First-principles data

Q: What does DFT (PBEsol) give for Cr2PdNi3P3 (space group Amm2)?
A: The electronic density of states near the Fermi level (within about 0.4 eV) is 0.668 states/eV per atom, the near-EF spin polarization is 10.11 %, the modulus of rigidity (Hill average) is 84.11 GPa, the Young's modulus E in the Hill approximation is 219.4 GPa, the highest zone-center phonon frequency of the computed cell is 411.1 cm^-1 and the highest spin moment of any atom is 1.524 Bohr magnetons.

Q: What does DFT (PBEsol) give for hexagonal perovskite Ba₃Ir₂MgO₉?
A: The E_form is -2.03 eV atom⁻¹.